DFT results

BaCe(PO4)2 [C2] was studied in r2SCAN, where its number of electrons in occupied 3p states per P atom equals 1.0, its centre of gravity of the occupied P 3p states with respect to the top of the valence band equals -4.59 eV, its number of electrons in occupied 2p states per O atom equals 4.9 and its centre of gravity of the occupied O 2p states with respect to the top of the valence band equals -2.31 eV.
Ta4NbMn [P4/mmm, no. 123] was studied in r2SCAN, where its number of electrons in occupied 5d states per Ta atom equals 4.0, its centre of gravity of the occupied Ta 5d states with respect to the Fermi energy equals -2.00 eV, its number of electrons in occupied 4d states per Nb atom equals 4.4, its centre of gravity of the occupied Nb 4d states with respect to the Fermi energy equals -1.77 eV, its number of electrons in occupied 3d states per Mn atom equals 5.9 and its centre of gravity of the occupied Mn 3d states with respect to the Fermi energy equals -1.60 eV.